r2SCAN with spin-orbit coupling run on AgTlNa2F6 [R3] finished: VB-edge spin splitting Δ_v from r2SCAN = 34 meV, conduction-band-edge spin splitting calculated with r²SCAN = 0.000 meV, Rashba coupling strength α_R at the bottom of the conduction band in r2SCAN = 0.01 eV Å, valence-band-edge valley splitting calculated with r²SCAN = 34 meV
PBE+rVV10L run on InNi3N [Pm-3m] finished: calculated energy band gap = 0.00 eV
r²SCAN run on Ru4CaKAs4 [P4/mmm] finished: magnetic moment = 0.00 μB per atom
HSE run on AlPbF5 [C2/c] finished: calculated minimum direct band gap = 6.84 eV
r2SCAN+rVV10 run on LuScW2N6 [C2/c] finished: magnetic moment = 0.00 μB per atom
DFT-LDA run on gallium arsenide, uniaxial [110] strain of -1.2% finished: energy relative to the unstrained structure = 1.215 meV atom⁻¹, uniaxial tensile stress (negative in compression) = -1.475 GPa
r2SCAN+rVV10 run on Pb2Zr2C [P-3m1] finished: formation energy = -0.51 eV/atom
r2SCAN+U run on IrNiSr2O6 [C2/m] finished: ρ_calc = 7.12 g cm⁻³, energy above the lowest-energy combination of other phases = -39 meV atom⁻¹